First-principles data

## non-crystalline In₀.₆₄Ga₀.₂₃Hf₀.₁₃Ox
r2SCAN+rVV10 results
remark: a learned potential made the glass
specific heat capacity in the harmonic approximation at 500 K: 0.420 J/g·K
specific heat capacity in the harmonic approximation at 600 K: 0.433 J/g·K

## non-crystalline Si-Al-O-N (cation ratio Si:Al = 79:21, N/(N+O) = 0.7)
r2SCAN+rVV10 results
remark: a learned potential made the glass
specific heat capacity in the harmonic approximation at 500 K: 0.967 J/g·K
specific heat capacity in the harmonic approximation at 600 K: 1.03 J/g·K

## amorphous Ga32Sn30Zn21Zr17 oxide
r2SCAN+rVV10 results
remark: a learned potential made the glass
specific heat capacity in the harmonic approximation at 500 K: 0.518 J/g·K
specific heat capacity in the harmonic approximation at 600 K: 0.535 J/g·K

## amorphous Hf58Nb20Y12La10 oxide
r2SCAN+rVV10 results
remark: a learned potential made the glass
specific heat capacity in the harmonic approximation at 100 K: 0.138 J/g·K
specific heat capacity in the harmonic approximation at 150 K: 0.203 J/g·K
specific heat capacity in the harmonic approximation at 200 K: 0.254 J/g·K
specific heat capacity in the harmonic approximation at 250 K: 0.292 J/g·K
specific heat capacity in the harmonic approximation at 300 K: 0.319 J/g·K
specific heat capacity in the harmonic approximation at 400 K: 0.354 J/g·K

## non-crystalline Sn–Se (5 at.% Sn and 95 at.% Se)
r2SCAN+rVV10 results
remark: a learned potential made the glass
specific heat capacity in the harmonic approximation at 100 K: 0.226 J/g·K
specific heat capacity in the harmonic approximation at 150 K: 0.262 J/g·K
specific heat capacity in the harmonic approximation at 200 K: 0.280 J/g·K
specific heat capacity in the harmonic approximation at 250 K: 0.289 J/g·K
specific heat capacity in the harmonic approximation at 300 K: 0.295 J/g·K
specific heat capacity in the harmonic approximation at 400 K: 0.300 J/g·K

## non-crystalline Si₀.₅₄B₀.₄Li₀.₀₆Ox
r2SCAN+rVV10 results
remark: a learned potential made the glass
specific heat capacity in the harmonic approximation at 500 K: 1.07 J/g·K
specific heat capacity in the harmonic approximation at 600 K: 1.16 J/g·K

## non-crystalline Ge–Sb–Te (12 at.% Ge, 48 at.% Sb and 40 at.% Te)
r2SCAN+rVV10 results
remark: a learned potential made the glass
specific heat capacity in the harmonic approximation at 100 K: 0.174 J/g·K
specific heat capacity in the harmonic approximation at 150 K: 0.192 J/g·K
specific heat capacity in the harmonic approximation at 200 K: 0.200 J/g·K
specific heat capacity in the harmonic approximation at 250 K: 0.204 J/g·K
specific heat capacity in the harmonic approximation at 300 K: 0.206 J/g·K
specific heat capacity in the harmonic approximation at 400 K: 0.208 J/g·K

## amorphous Ge47Ag17Te31Se5
r2SCAN+rVV10 results
remark: a learned potential made the glass
specific heat capacity in the harmonic approximation at 100 K: 0.198 J/g·K
specific heat capacity in the harmonic approximation at 150 K: 0.228 J/g·K
specific heat capacity in the harmonic approximation at 200 K: 0.240 J/g·K
specific heat capacity in the harmonic approximation at 250 K: 0.247 J/g·K
specific heat capacity in the harmonic approximation at 300 K: 0.251 J/g·K
specific heat capacity in the harmonic approximation at 400 K: 0.255 J/g·K

## amorphous Ta74Ti26 oxide
r2SCAN+rVV10 results
remark: a learned potential made the glass
specific heat capacity in the harmonic approximation at 100 K: 0.140 J/g·K
specific heat capacity in the harmonic approximation at 150 K: 0.210 J/g·K
specific heat capacity in the harmonic approximation at 200 K: 0.264 J/g·K
specific heat capacity in the harmonic approximation at 250 K: 0.305 J/g·K
specific heat capacity in the harmonic approximation at 300 K: 0.336 J/g·K
specific heat capacity in the harmonic approximation at 400 K: 0.376 J/g·K

## amorphous Si53Al47 oxynitride with 22% N
r2SCAN+rVV10 results
remark: a learned potential made the glass
specific heat capacity in the harmonic approximation at 500 K: 0.987 J/g·K
specific heat capacity in the harmonic approximation at 600 K: 1.05 J/g·K

## amorphous Sb16Ge14Se53Te17
r2SCAN+rVV10 results
remark: a learned potential made the glass
specific heat capacity in the harmonic approximation at 100 K: 0.197 J/g·K
specific heat capacity in the harmonic approximation at 150 K: 0.229 J/g·K
specific heat capacity in the harmonic approximation at 200 K: 0.244 J/g·K
specific heat capacity in the harmonic approximation at 250 K: 0.252 J/g·K
specific heat capacity in the harmonic approximation at 300 K: 0.256 J/g·K
specific heat capacity in the harmonic approximation at 400 K: 0.261 J/g·K

## non-crystalline Si-Ca-O-N (cation ratio Si:Ca = 89:11, N/(N+O) = 0.59)
r2SCAN+rVV10 results
remark: a learned potential made the glass
specific heat capacity in the harmonic approximation at 100 K: 0.205 J/g·K
specific heat capacity in the harmonic approximation at 150 K: 0.355 J/g·K
specific heat capacity in the harmonic approximation at 200 K: 0.489 J/g·K
specific heat capacity in the harmonic approximation at 250 K: 0.604 J/g·K
specific heat capacity in the harmonic approximation at 300 K: 0.701 J/g·K
specific heat capacity in the harmonic approximation at 400 K: 0.846 J/g·K